Calculated properties

monoclinic Pd1 Sc2 Si1 (P2₁/m) by r²SCAN (remark: metallic, and in good metals electrons carry most of the heat) -> ratio of bulk to shear moduli (K/G) 1.95, speed of sound (longitudinal) 5.91 km s⁻¹, transverse sound velocity 3.27 km s⁻¹, Debye sound velocity vD 3.64 km s⁻¹, θ_Debye 407 K, κph,min 0.98 W/mK
orthorhombic Mg2 Ni5 P3 (Cmc2₁) by r²SCAN -> (ρλ)_max (worst transport axis) 44.1 ×10⁻¹⁶ Ω m²
amorphous Si₂₀Sb₆Se₇₄ by r2SCAN with HSE06's shift (remark: a learned potential made the glass) -> refractive index at a wavelength of 1550 nm 2.344
RbP (Pnma) by r2SCAN+rVV10 -> optical dielectric constant (real part, 633 nm) 2.9, dielectric loss factor ε″ at 633 nm wavelength 1.5
monoclinic Cd2 Pu1 Rb2 Te4 (C2/m) by r2SCAN+rVV10 -> size of the spin moment per plutonium atom with spin-orbit interaction included 5.21 μB
bismoclite (BiOCl) by r2SCAN0 -> unit-cell parameter a 3.866 angstrom, c-axis lattice parameter 7.579 angstrom [measured: a = 3.898, c = 7.395 Å (tetragonal)]
tetragonal Br2 F4 Mo1 Rb2 (I4/mmm) by PBEsol -> volume per atom 23.7 Å3/atom
cubic BaZrO₃ (100)/tetragonal HgCdTe₂ (001) [zincblende (100)] by r2SCAN+rVV10 -> W_sep 0.44 J m⁻², shortest film–substrate distance 2.48 angstrom, interface dipole potential step ΔV -0.58 eV
Ba2SrIn2 (C2/m) by r²SCAN -> average partial charge on barium by Bader partitioning 0.99 e, average partial charge on strontium by Bader partitioning 1.21 e, average partial charge on indium by Bader partitioning -1.59 e
BaPd2O3 (I41/amd) by r²SCAN -> principal component of the electric field gradient at the barium site -10.5 ×10²¹ V/m², Ba quadrupolar asymmetry parameter ηQ 0.00, Ba quadrupolar coupling magnitude 60.1 MHz, highest ν_NQR(Ba) 30.0 MHz
tetragonal Al1 Ba1 Ga1 Se4 (P4/nbm), at a temperature of 300 K by r2SCAN+rVV10 -> median heat-carrier speed in the least thermally conductive direction 1.2 km s⁻¹, median phonon scattering time for heat-carrying modes in the direction of poorest heat conduction 16 ps
tetragonal Ga10 Pd1 Y2 (I4/mmm) by r²SCAN -> optical dielectric constant (real part, 633 nm) -2.7, dielectric loss factor ε″ at 633 nm wavelength 33
trigonal Fe2 Ga2 S5 (P-3m1) by r2SCAN+rVV10 -> distance to the convex hull 51 meV per atom, cohesive energy of the solid 4.13 eV atom⁻¹, volumetric mass density 4.02 g/cc
YScO3 (P63cm), self-trapped hole by r²SCAN -> self-trapping energy 0.38 eV, height of the level above the top of the valence band 1.46 eV, strain energy of the distorted lattice 1.08 eV, hopping barrier 0.29 eV
La2FeRuSi2 (P-4m2), 99Ru Mössbauer spectrum by r²SCAN -> Ru isomer shift relative to Ru metal -0.16 mm/s, Mössbauer quadrupole coupling of ruthenium 0.32 mm/s, principal component of the electric field gradient at the ruthenium site 4.08 ×10²¹ V/m², Ru quadrupolar asymmetry parameter ηQ 0.00
tetragonal SiS₂ (I-42d), free carriers (electrons) by r2SCAN + spin-orbit coupling -> thermoelectric power (TEP) at 300 K with doping of 1e+18 per cubic centimetre -419 uV/K, thermoelectric power (TEP) at 300 K with doping of 1e+19 per cubic centimetre -230 uV/K, thermoelectric power (TEP) at 300 K with doping of 1e+20 per cubic centimetre -112 uV/K, thermoelectric power (TEP) at 300 K with doping of 1e+21 per cubic centimetre -49 uV/K
monoclinic Cs1 F6 Fe1 In1 (C2) by r2SCAN+U -> electron effective mass along the b axis 0.59 m_e, electron effective mass along [100] 0.60 m_e, electron effective mass me* along the c direction 0.75 m_e
cubic Y₂O₃, nearest-neighbor Ge_{Y}–Hᵢ pair by PBE0 (remark: some electrons of Ge_Y–H_i(-4) may be the host's own) -> metastable trap level Et − Ev (3−/4−) 5.88 eV
Y2PdGa2 (P4/mbm) by r²SCAN -> DOS at the Fermi level 0.58 per eV per atom
cubic Cu3 Er3 Sb4 (110) (I-43d) by r²SCAN (remark: 4f levels left out) -> VBM depth below vacuum 3.52 eV
monoclinic Cl6 K1 Mn2 (C2/m) by r2SCAN+U+rVV10 -> minimum Mn–Cl interatomic distance 2.38 angstrom, minimum K–Cl interatomic distance 3.08 angstrom
cubic Rh1 Sn1 Ta1 (F-43m) by r2SCAN + spin-orbit coupling (remark: The undoped crystal's own electrons and holes change the coefficient by 10 μV/K or more up to 10¹⁸ per cm³ at 900 K, and the second set's often at heavier doping and lower temperature too. Those values hang on the gap, and on giving electrons and holes the same relaxation time. HSE06 gives these bands a gap of 1.45 eV) -> undoped Seebeck coefficient α at 600 K (scattering rate ∝ DOS) -930 uV/K, undoped Seebeck coefficient α at 900 K (scattering rate ∝ DOS) -625 uV/K
Ba3Ga2SnO8 (P-3m1) by r²SCAN -> ratio of bulk to shear moduli (K/G) 1.88, speed of sound (longitudinal) 5.42 km s⁻¹, transverse sound velocity 3.02 km s⁻¹, Debye sound velocity vD 3.37 km s⁻¹, θ_Debye 402 K, κph,min 1.0 W/mK
tetragonal Ge1 Te2 (I4/mcm) by r²SCAN -> unit-cell parameter a 6.729 angstrom, c-axis lattice parameter 7.510 angstrom, volumetric mass density 6.403 g/cc, average nearest-neighbor distance 2.930 angstrom, average distance d_avg from Ge to the 8 nearest atoms 3.185 angstrom